Crystal & Space group & System & Functional & Remark & Result & experiment \\
\hline
As2 Ba1 O11 Ta2 & R-3m, rhombohedral & Ge at the As position (Ge_As), Ge doping level: 25% & SCAN+rVV10 & - & total spin magnetic moment of the cell 1 μB & - \\
Co2 Fe3 Mn3 Pt2 & P4mm, tetragonal & - & BEEF-vdW & doubtful: it relaxed to a cell whose proportions differ from the given one's by over 8% & ΔH_f -0.1 eV per atom & - \\
VPtGa & Cmcm & -4.5% uniaxial strain along [010] & DFT (PBEsol) & doubtful & total energy per atom referenced to zero strain 22.38 meV per atom & - \\
Pb3 Se2 Sn3 Te4 & C2/m, monoclinic & - & r2SCAN meta-GGA & - & softest optical mode frequency at q = 0 (negative if unstable) -34.71 cm-1 & - \\
CaZrPt2 & P4/mmm & - & optB88-vdW & - & V/N 21 Å³ per atom & - \\
La3AsO3 & C2/m & (10-2) surface, ending in LaO3 over La, from the bulk band edges & r2SCAN meta-GGA & - & surface ionization energy 2.8 eV & - \\
monoclinic perovskite bismuth scandate & - & - & HSE06 hybrid DFT & - & calculated band gap E_g 3.8 eV & - \\
BaC2O2N2 & R-3c & at 600 K & r2SCAN meta-GGA & - & third-order force as a percentage of the second-order force for classical thermal displacements 16; percent of heat-carrying phonon scattering due to four-phonon processes 30; coherence contribution to lattice thermal conductivity in percent 41 & - \\
BaFe(PO4)F2 & P21/c & - & HSE06 hybrid DFT & - & calculated band gap E_g 3.7 eV & - \\
YNi2In2 & P4/nmm & - & r2SCAN meta-GGA & - & Im ε_inter at ħω = 0.5 eV 70; Im ε_inter at ħω = 0.75 eV 36; Im ε_inter at ħω = 1 eV 22; Im ε_inter at ħω = 1.25 eV 13; Im ε_inter at ħω = 1.5 eV 18; Im ε_inter at ħω = 2 eV 10 & - \\
C5 Ti8 & R-3m, rhombohedral & neutral C vacancy (V_C), 3b site (0, 0, 0.5), under C-rich conditions & r2SCAN meta-GGA & - & E_form 1.9 eV & - \\
OsCd2C6N6 & P-31m & S substituting for N, 1 in 18 & r2SCAN+rVV10 & - & total spin magnetic moment of the cell 1 μB; maximum local spin moment 0.333 μB & - \\
Al2 C1 Co1 Zr3 & Fd-3m, cubic & - & r2SCAN meta-GGA & metallic, and in good metals electrons carry most of the heat & Pugh ratio (K/G) 1.53; longitudinal speed of sound 7.08 km s⁻¹; shear-wave speed c_s 4.19 km s⁻¹; mean sound speed 4.64 km s⁻¹; Θ_D 551 K; minimum lattice thermal conductivity 1.4 W/(m·K) & - \\
Ag6 Ba1 F12 & R-3m, rhombohedral & - & HSE06 hybrid DFT & - & calculated E_g (direct) 0.55 eV & - \\
ordered zinc-blende Si0.5Ge0.5 & - & migration of the Ag interstitial, singly positive & RPA+ on HSE06's orbitals & - & activation energy for 3D migration 0.41 eV & - \\
Hf6 N5 & C2/m, monoclinic & - & r2SCAN meta-GGA & - & Im ε_inter at ħω = 0.5 eV 57; Im ε_inter at ħω = 0.75 eV 45; Im ε_inter at ħω = 1 eV 36; Im ε_inter at ħω = 1.25 eV 37; Im ε_inter at ħω = 1.5 eV 35; Im ε_inter at ħω = 2 eV 26 & - \\
Co1 Fe5 Pt2 & I4/mmm, tetragonal & - & r2SCAN meta-GGA & - & free-carrier plasma frequency 6.02 eV; root-mean-square Fermi velocity 5.54 ×10⁵ m/s; product of resistivity and mean free path 9.95 ×10⁻¹⁶ Ω m²; smallest principal plasma frequency 5.82 eV; plasma frequency along the direction where it is highest 6.41 eV; product of bulk resistivity and mean free path (ρ_0λ) along the optimal axis 9.81 ×10⁻¹⁶ Ω m² & - \\
Ru1 Si1 Zr1 & Pnma, orthorhombic & - & HSE06 hybrid DFT & - & ΔH_f -1.1 eV per atom & - \\
interface between Rh(001) and YPO4(100) (zircon type) & - & - & r2SCAN+rVV10 & - & interfacial distance 2.00 Å & - \\
ordered InP0.4As0.4Sb0.2 & Cm, monoclinic & Sn at the In position (Sn_In) (next to 2 As and 2 P), 1 out of 15 & MACE-MPA-0 (machine-learned potential) & - & ΔE_sub 0.8 eV & - \\
TaNiZn & Pmma & - & r2SCAN meta-GGA & - & Im ε_inter at ħω = 3 eV 21; Im ε_inter at ħω = 5 eV 12 & - \\
C4 Ca3 Rh1 & C2/m, monoclinic & - & HSEsol & - & V/N 16 Å³ per atom & - \\
F2 O7 Te2 V2 & P-1, triclinic & (010) slab, terminated by O over F, from the bulk band edges & HSE06 hybrid DFT & - & surface ionization energy 7.6 eV & - \\
C15 ScAl2 & - & - & r2SCAN meta-GGA & - & ΔH_f -0.5 eV per atom & formation enthalpy = -141.6 kJ/mol (reaction calorimetry) \\
As3 Rh4 Sc1 Sr2 & P-4m2, tetragonal & - & r2SCAN meta-GGA & - & mean imaginary part of the interband dielectric function from 800 to 2500 nm 29 & - \\
C15H17N5O2 & P-1, triclinic & - & HSE06 hybrid DFT & - & calculated band gap E_g 4.6 eV & - \\
Fr1 O3 Rb1 Se1 & P-3m1, trigonal & - & r2SCAN meta-GGA & - & conduction-band effective mass parallel to the ab plane 1.7 m₀; c-axis electron effective mass 3.1 m₀ & - \\
Cl7 Mo2 O2 Tl1 & Pmmn, orthorhombic & - & r2SCAN+U+rVV10 & - & zz component of the O electric-field-gradient tensor in its principal axis system -4.54 ×10²¹ V/m²; η_Q(O) 0.06; magnitude of C_Q(O) 2.81 MHz; highest pure quadrupole resonance frequency of oxygen 0.842 MHz & - \\
NiGe & C2/m & - & r2SCAN meta-GGA & - & elastic stiffness C44 78.6 GPa; elastic stiffness C55 46.4 GPa; elastic stiffness C66 79.3 GPa; elastic stiffness C15 -14.5 GPa; elastic stiffness C25 1.5 GPa; elastic stiffness C35 -27.3 GPa & - \\
Ca2 Cr1 N4 Zn1 & Pmn2_1, orthorhombic & - & r2SCAN meta-GGA & - & zz component of the Ca electric-field-gradient tensor in its principal axis system 3.53 ×10²¹ V/m²; η_Q(Ca) 0.78; magnitude of C_Q(Ca) 3.49 MHz; highest pure quadrupole resonance frequency of calcium 0.698 MHz; zz component of the Zn electric-field-gradient tensor in its principal axis system -4.84 ×10²¹ V/m²; η_Q(Zn) 0.85 & - \\
Au1 Ni1 Pd1 Ti1 & I-4m2, tetragonal & - & r2SCAN meta-GGA & - & density of states at the Fermi energy 0.37 per eV per atom & - \\
lithium oxide & P4_2/mnm, tetragonal & (001) slab, film thickness 12.2 Å & HSE06 hybrid DFT & - & calculated minimum direct energy gap 4.474 eV & - \\